Calculated properties

- LaY$_{2}$Co$_{2}$ (C2/c): r²SCAN θ$_{CW}$ 333 K
- nickel pyroarsenate (P1): r²SCAN+U θ$_{CW}$ -38 K
- RbCrMo$_{2}$O$_{8}$ (P$\bar{3}$m1): r²SCAN+U θ$_{CW}$ -12 K
- Sr$_{3}$FeGe$_{2}$O$_{9}$ (P$\bar{3}$m1): r²SCAN θ$_{CW}$ 390 K
- Sr$_{4}$MnF$_{10}$ (I4/m): r²SCAN+U θ$_{CW}$ -0.26 K
- VNi$_{2}$Pt$_{2}$ (C2/m): r²SCAN θ$_{CW}$ 7.5 K
- Cu$_{3}$ZnFe$_{4}$O$_{12}$ (Im$\bar{3}$): r²SCAN θ$_{CW}$ -244 K
- PbGd2Br2 (P-3m1): r²SCAN+rVV10 θ$_{CW}$ -99 K
- NaGd$_{3}$Ti$_{2}$Sb$_{2}$O$_{14}$ (C2/m): r²SCAN θ$_{CW}$ -12 K
- Rb$_{3}$Zn$_{2}$PdF$_{9}$ (P$\bar{3}$m1): r²SCAN θ$_{CW}$ -72 K
- gadolinium fluorosulfide (P4/nmm): r²SCAN θ$_{CW}$ 1.8 K
- TlCo(SO$_{4}$)$_{2}$ (C2/m): r²SCAN+U θ$_{CW}$ -77 K
- C$_{11}$H$_{7}$Co$_{2}$N$_{3}$O$_{7}$ (P$\bar{1}$): r²SCAN+rVV10 θ$_{CW}$ -13 K
- tolbachite (copper(II) chloride): r²SCAN+U+rVV10 θ$_{CW}$ -5.8 K; vs experiment: Curie-Weiss temperature = -109 K (magnetic susceptibility)
- Co$_{2}$VO$_{3}$(PO$_{4}$) (Cm): r²SCAN+U θ$_{CW}$ 18 K
- CdTcCl$_{6}$ (P$\bar{3}$1m): r²SCAN+rVV10 θ$_{CW}$ -39 K
- Tl$_{2}$Mn$_{3}$F$_{8}$ (C2/m): r²SCAN+U θ$_{CW}$ 17 K
- indium manganite (P6$_{3}$/mmc): r²SCAN θ$_{CW}$ -337 K
- C22H32MnN12O10 (P-1): r²SCAN+rVV10 θ$_{CW}$ -0.10 K
- TaMn$_{2}$FeC (P4/mmm): r²SCAN θ$_{CW}$ -330 K
- BiNiNpO$_{6}$ (P$\bar{3}$1c): r²SCAN+U θ$_{CW}$ -3.2 K
- Sr$_{3}$IrO$_{6}$ (R$\bar{3}$): r²SCAN θ$_{CW}$ -95 K
- YCr2S4 (Imma): r²SCAN θ$_{CW}$ -26 K
- Cs$_{2}$Fe(SO$_{4}$)$_{2}$·6H$_{2}$O (P2$_{1}$/c): r²SCAN+U θ$_{CW}$ 0.060 K